Computed values

Na2SiN2 [C2/m] was studied in HSE06, where its calculated bandgap energy equals 1.12 eV.
Ir<sub>5</sub>Co(10-10) [P-62m] (8.1 Å thick layer) was studied in PBEsol+DMFT (remark: not the ground state), where its calculated bandgap energy equals 0.00 eV.
LuAlGeO<sub>5</sub> [Pbam] was studied in HSE06, where its calculated bandgap energy equals 5.73 eV.
magnesium [P6<sub>3</sub>/mmc] was studied in r2SCAN, where its calculated bandgap energy equals 0.00 eV. Experimentally, Mg (hex, P63/mmc) has a band gap of 0 eV (a metal, no gap).
Within HSE06, orthorhombic Sr2Ge [Pnma] is found to have a calculated bandgap energy of 0.79 eV.
SnIn<sub>4</sub>Te<sub>7</sub> [P-3m1] was studied in r2SCAN, where its calculated bandgap energy equals 0.00 eV.
Within PBEsol, vacancy-ordered double perovskite Rb<sub>2</sub>SeBr<sub>6</sub> [Fm-3m] (+1.2% uniaxial strain parallel to [111]) is found to have a calculated bandgap energy of 1.59 eV.
Within HSE06, ferric arsenate [I-4] is found to have a calculated bandgap energy of 4.50 eV.
Within r2SCAN+rVV10, Hg7Cd24ZnSe32 [P-43m] is found to have a calculated bandgap energy of 0.61 eV.
Within HSE06, La6P2Te3Se [C2/m] is found to have a calculated bandgap energy of 0.00 eV.
Within HSE06, CePuBr6 [C2/m] is found to have a calculated bandgap energy of 3.37 eV.
Within optB86b-vdW, Cs<sub>2</sub>CdS<sub>2</sub> [Ibam] ((010) biaxial strain, ε<sub>∥</sub> = +1.6%, ε<sub>⊥</sub> = 0) is found to have a calculated bandgap energy of 2.12 eV.
Cs<sub>2</sub>NiGeBr<sub>6</sub> [Fm-3m] was studied in HSE06, where its calculated bandgap energy equals 2.20 eV.
CaY<sub>2</sub>TiO<sub>6</sub> [R3] (in the unit cell of CaIn<sub>2</sub>TiO<sub>6</sub>) was studied in HSE12, where its calculated bandgap energy equals 5.99 eV.
Within evGW0@r2SCAN, KLaSe<sub>2</sub> [R-3m] is found to have a calculated bandgap energy of 3.70 eV.
Ga<sub>6</sub>PAs<sub>5</sub> [R3] was studied in WC, where its calculated bandgap energy equals 0.66 eV.